## SiO2 (P6222)
GGA-PBE results
cell volume: 126.2 Å³
number of formula units Z: 3

## Ra2AcRuO6 (#12)
r²SCAN results
unit cell volume: 336.4 Å³
number of atoms in the cell: 20
volume per atom: 16.82 Å³

## Nb4AgPd (#65)
r²SCAN results
unit cell volume (Z = 2): 205.8 Å³

## WMo4Fe (#123)
r²SCAN results
unit cell volume (6 atoms): 90.60 Å³

## Ag2ZnHgAs2S6 (#1)
GGA-PBEsol results
volume of the conventional unit cell (12 atoms): 250.3 Å³
volume per atom: 20.86 Å³

## Ga3BiSeTe5 (#8)
r2SCAN+rVV10 results
cell volume V (20 atoms): 618.6 Å³
volume per atom: 30.93 Å³

## PdCoIn4 (#123)
r²SCAN results
unit cell volume (Z = 1): 123.2 Å³
volume per atom: 20.54 Å³

## Ca2SSe (#123)
DFT-LDA results
cell volume: 92.11 Å³
number of formula units Z: 1

## BaIrPtO6 (#149)
MACE-MPA-0 (machine-learned potential) results
unit-cell volume (9 atoms): 143.5 Å³
volume per atom: 15.94 Å³

## silicon-III
GGA-PBE results
conventional cell volume (16 atoms): 295.4 Å³

## Zr2PTe2 (#166)
r2SCAN+rVV10 results
unit cell volume (hexagonal axes, Z = 3): 377.4 Å³
volume per atom: 25.16 Å³

## Mn2PtIn3 (#123)
MACE-MPA-0 (machine-learned potential) results
unit cell volume: 107.4 Å³
number of atoms in the cell: 6

## MgPd4Zn3 (#123)
optB86b-vdW results
volume of the unit cell: 115.3 Å³
number of formula units Z: 1
volume per atom: 14.41 Å³

## Si3C2 (#44)
rev-vdW-DF2 results
cell volume: 246.1 Å³
number of formula units Z: 4

## CdGeBi2 (#122)
GGA-PBEsol results
unit cell volume (Z = 4): 547.0 Å³
volume per atom: 34.19 Å³

## Zn2(PO4)F (#15)
r²SCAN results
cell volume: 701.4 Å³
number of formula units Z: 8

## ZnGa2ZrN4 (#160)
GGA-PBEsol results
unit-cell volume (hexagonal axes): 281.8 Å³
number of atoms in the cell: 24
volume per atom: 11.74 Å³

## La6CoAu2N (#14)
r²SCAN results
unit cell volume (Z = 2): 546.8 Å³

## hexagonal titanium diboride
LAK results
volume of the conventional unit cell (3 atoms): 25.97 Å³

## WVGe2Si2 (Amm2)
GGA-PBEsol results
volume of the conventional unit cell: 165.5 Å³
number of formula units Z: 2

## Hg5Se4Te (#160)
SevenNet-0 (machine-learned potential) results
unit cell volume (hexagonal axes): 961.1 Å³
number of formula units Z: 3
volume per atom: 32.04 Å³

## SrIrGa3 (#63)
r²SCAN results
unit cell volume (20 atoms): 399.8 Å³

## MgMnC2O6 (#148)
GGA-PBEsol results
conventional cell volume (hexagonal axes): 290.5 Å³
number of formula units Z: 3

## YGa2AlN4 (#10)
PET-OMAD-S (machine-learned potential) results
volume of the unit cell (Z = 1): 83.78 Å³